DFT results

## strontium calcium fluoride (SrCa$_3$F$_8$) in Pm$\bar{3}$m
MACE-MPA-0 (machine-learned potential) results
unit-cell volume: 177.9 Å³
number of formula units Z: 1

## manganese cobalt antimonide (MnCoSb$_4$) in P2/m
MACE-MPA-0 (machine-learned potential) results
unit-cell volume: 127.5 Å³
number of formula units Z: 1

## hafnium platinum silicide (HfPt$_2$Si$_2$) in I4/mmm
GGA-PBEsol results
unit-cell volume: 157.4 Å³
number of atoms in the cell: 10

## MgCoMnO4 in P2/m
r²SCAN+U results
unit-cell volume (7 atoms): 73.22 Å³

## niobium gallium silicide (Nb$_4$GaSi) in I422
BEEF-vdW results
unit-cell volume: 202.0 Å³
number of atoms in the cell: 12

## strontium iron zirconium oxide (Sr$_3$Fe$_2$ZrO$_9$) in P$\bar{3}$m1
r²SCAN+U results
unit-cell volume: 184.2 Å³
number of atoms in the cell: 15

## Y-Pt-Al compound Y$_2$Pt$_3$Al$_5$ in Cmc2$_1$
r²SCAN results
unit-cell volume (40 atoms): 721.6 Å³
volume per atom: 18.04 Å³

## AgCd2AlS4 in I-42m
TPSSh results
unit-cell volume (16 atoms): 377.9 Å³
volume per atom: 23.62 Å³

## Cu$_6$I$_5$Cl in P3m1
r²SCAN+rVV10 results
unit-cell volume (Z = 1): 299.6 Å³

## cesium thallium chromium iodide (Cs$_2$TlCrI$_6$) in Fm$\bar{3}$m
r²SCAN+U+rVV10 results
unit-cell volume: 1714 Å³
number of formula units Z: 4

## MgLaYO4 in I4mm
GGA-PBEsol results
unit-cell volume (14 atoms): 176.0 Å³

## Cd$_4$Se$_3$Te in P3m1
DFT-LDA results
unit-cell volume: 232.1 Å³
number of formula units Z: 1
volume per atom: 29.02 Å³